compound	space group	method	result
Cs5NpO5	C2/m	r²SCAN+U	energy above the hull (EAH) 10 meV atom⁻¹; density of states at the Fermi level 0.05 per eV per atom; unenhanced Sommerfeld coefficient γ 1.4 mJ/(mol K²); volumetric mass density 4.74 g/cc; N(E_F) with SOC 0.05 per eV per atom
intermetallic Sc4Pd2AuZn	R-3m	r2SCAN	energy above the hull (EAH) 16 meV atom⁻¹; crystal binding energy relative to isolated atoms 4.41 eV per atom; density of states at the Fermi level 0.63 per eV per atom; unenhanced Sommerfeld coefficient γ 12.00 mJ/(mol K²); volumetric mass density 7.38 g/cc; ΔE_f with SOC -0.773 eV per atom
RuI2Cl2	Cmmm	r²SCAN+rVV10	energy above the hull (EAH) 17 meV atom⁻¹; crystal binding energy relative to isolated atoms 2.91 eV per atom; density of states at the Fermi level 0.42 per eV per atom; unenhanced Sommerfeld coefficient γ 5.00 mJ/(mol K²); volumetric mass density 5.03 g/cc; ΔE_f with SOC -0.462 eV per atom
intermetallic Ni2RhAl3	P4/mmm	r2SCAN	energy above the hull (EAH) 16 meV atom⁻¹; crystal binding energy relative to isolated atoms 5.08 eV per atom; density of states at the Fermi level 0.37 per eV per atom; unenhanced Sommerfeld coefficient γ 5.22 mJ/(mol K²); volumetric mass density 6.80 g/cc
chromium germanide (Cr5Ge3)	I4/mcm	r2SCAN	energy above the hull (EAH) 0.0 meV atom⁻¹; crystal binding energy relative to isolated atoms 3.65 eV per atom; density of states at the Fermi level 0.62 per eV per atom; unenhanced Sommerfeld coefficient γ 11.68 mJ/(mol K²); volumetric mass density 6.74 g/cc
cobalt beryllium germanide (Co2BeGe)	Fm-3m	r2SCAN	energy above the hull (EAH) 0.0 meV atom⁻¹; crystal binding energy relative to isolated atoms 4.47 eV per atom; density of states at the Fermi level 0.29 per eV per atom; unenhanced Sommerfeld coefficient γ 2.72 mJ/(mol K²); volumetric mass density 8.17 g/cc
Hf5TiRu4	P4/mmm	r2SCAN	energy above the hull (EAH) 18 meV atom⁻¹; crystal binding energy relative to isolated atoms 6.84 eV per atom; density of states at the Fermi level 0.48 per eV per atom; unenhanced Sommerfeld coefficient γ 11.2 mJ/(mol K²); volumetric mass density 12.8 g/cc; ΔE_f with SOC -0.686 eV per atom
intermetallic Mg4PtGa3	Pmm2	r2SCAN	energy above the hull (EAH) 72 meV atom⁻¹; crystal binding energy relative to isolated atoms 3.00 eV per atom; density of states at the Fermi level 0.31 per eV per atom; unenhanced Sommerfeld coefficient γ 5.76 mJ/(mol K²); volumetric mass density 5.66 g/cc; ΔE_f with SOC -0.361 eV per atom
hafnium zirconium tin nitride (Hf2ZrSnN)	Cmcm	r2SCAN	energy above the hull (EAH) 49 meV atom⁻¹; crystal binding energy relative to isolated atoms 6.34 eV per atom; density of states at the Fermi level 0.46 per eV per atom; unenhanced Sommerfeld coefficient γ 5.40 mJ/(mol K²); volumetric mass density 10.85 g/cc; ΔE_f with SOC -1.050 eV per atom
titanium vanadium gallium carbide (TiVGaC)	P-6m2	r2SCAN	energy above the hull (EAH) 5 meV atom⁻¹; crystal binding energy relative to isolated atoms 5.67 eV per atom; density of states at the Fermi level 0.46 per eV per atom; unenhanced Sommerfeld coefficient γ 4.40 mJ/(mol K²); volumetric mass density 5.96 g/cc
TaSiSe	P4/nmm	r²SCAN+rVV10	energy above the hull (EAH) 70 meV atom⁻¹; crystal binding energy relative to isolated atoms 5.93 eV per atom; density of states at the Fermi level 0.36 per eV per atom; unenhanced Sommerfeld coefficient γ 2.58 mJ/(mol K²); volumetric mass density 8.65 g/cc; ΔE_f with SOC -0.638 eV per atom
intermetallic Sr2Rh4Sn3Bi	P-4m2	r2SCAN	energy above the hull (EAH) 52 meV atom⁻¹; crystal binding energy relative to isolated atoms 4.36 eV per atom; density of states at the Fermi level 0.56 per eV per atom; unenhanced Sommerfeld coefficient γ 13.2 mJ/(mol K²); volumetric mass density 8.44 g/cc; ΔE_f with SOC -0.601 eV per atom
intermetallic Nb5NiRu6	Immm	r2SCAN	energy above the hull (EAH) 59 meV atom⁻¹; crystal binding energy relative to isolated atoms 6.45 eV per atom; density of states at the Fermi level 0.68 per eV per atom; unenhanced Sommerfeld coefficient γ 19.2 mJ/(mol K²); volumetric mass density 10.24 g/cc
cerium vanadium chloride (CeVCl6)	C2/m	r²SCAN+U+rVV10	energy above the hull (EAH) 103 meV atom⁻¹; density of states at the Fermi level 0.80 per eV per atom; unenhanced Sommerfeld coefficient γ 15.04 mJ/(mol K²); volumetric mass density 3.20 g/cc
intermetallic Fe2MoAl	Fm-3m	r2SCAN	energy above the hull (EAH) 99 meV atom⁻¹; crystal binding energy relative to isolated atoms 4.75 eV per atom; density of states at the Fermi level 0.54 per eV per atom; unenhanced Sommerfeld coefficient γ 5.08 mJ/(mol K²); volumetric mass density 7.51 g/cc
intermetallic Hf4TiIn3	P4/mmm	r2SCAN	energy above the hull (EAH) 43 meV atom⁻¹; crystal binding energy relative to isolated atoms 4.86 eV per atom; density of states at the Fermi level 0.90 per eV per atom; unenhanced Sommerfeld coefficient γ 16.96 mJ/(mol K²); volumetric mass density 10.9 g/cc; ΔE_f with SOC -0.195 eV per atom